DFT results

Task: estimate the r2SCAN meta-GGA result for orthorhombic Ba₃CaSe₂Te₂ (Cmmm, no. 65).
Answer: volume of the conventional unit cell (16 atoms) 607.4 Å³

Q: What does r2SCAN meta-GGA give for orthorhombic Cs₃KSc₄Te₈ (Imm2, no. 44)?
A: The volume of the conventional unit cell is 1136 Å³ and the number of formula units Z is 2.

Q: What does r²SCAN+U give for triclinic Cu₂Gd₂LaO₁₀SrTa (P1̄, no. 2)?
A: The volume of the conventional unit cell is 435.9 Å³ and the number of formula units Z is 2.

Task: estimate the PET-OMAD-S (machine-learned potential) result for tetragonal GeK₂MgTe₄ (I4̄2m, no. 121).
Answer: volume of the conventional unit cell 511.2 Å³ and number of formula units Z 2

Task: estimate the r2SCAN meta-GGA result for rhombohedral F₆MnSn (R3̄, no. 148).
Answer: volume of the conventional unit cell (hexagonal axes) 346.3 Å³ and number of formula units Z 3

Q: What does r²SCAN+D3(BJ) give for La4Ti3O12 (R-3)?
A: The volume of the conventional unit cell (hexagonal axes, 57 atoms) is 694.9 Å³ and the volume per atom is 12.19 Å³.

Task: estimate the r2SCAN meta-GGA result for Sc5Zr5Ga6 (Amm2).
Answer: volume of the conventional unit cell 665.9 Å³ and number of atoms in the cell 32

Task: estimate the r²SCAN+U result for monoclinic MnO₆Sm₂Ti (P2₁/c, no. 14).
Answer: volume of the conventional unit cell (20 atoms) 243.4 Å³

Q: What does r²SCAN+D3(BJ) give for WO2 (I41/amd)?
A: The volume of the conventional unit cell (Z = 4) is 128.9 Å³.

Q: What does PET-OMat-S (machine-learned potential) give for orthorhombic barium monogermanide (Cmcm, no. 63)?
A: The volume of the conventional unit cell (Z = 4) is 273.0 Å³.

Task: estimate the r2SCAN meta-GGA result for rhombohedral C₃InLuN₆ (R3c, no. 161).
Answer: volume of the conventional unit cell (hexagonal axes) 968.3 Å³, number of formula units Z 6 and volume per atom 14.67 Å³

Q: What does DFT (PBEsol) give for monoclinic Cd₂Se₂SnTe (C2/m, no. 12) (remark: doubtful: it relaxed to a cell whose proportions differ from the given one's by over 8%)?
A: The volume of the conventional unit cell is 302.1 Å³ and the number of formula units Z is 2.

Q: What does r²SCAN+U give for clinopyroxene CoGe₂O₆Sr?
A: The volume of the conventional unit cell is 504.4 Å³ and the number of formula units Z is 4.

Q: What does MACE-MPA-0 (machine-learned potential) give for tetragonal O₄SnTi (P4̄m2, no. 115)?
A: The volume of the conventional unit cell (Z = 1) is 66.94 Å³.

Task: estimate the GFN1-xTB (tight binding) result for tetragonal Si₅Sn (I4̄m2, no. 119).
Answer: volume of the conventional unit cell (Z = 2) 280.8 Å³ and volume per atom 23.40 Å³

Q: What does PET-OMat-S (machine-learned potential) give for GaAlN2 (P3m1)?
A: The volume of the conventional unit cell is 44.74 Å³, the number of formula units Z is 1 and the volume per atom is 11.19 Å³.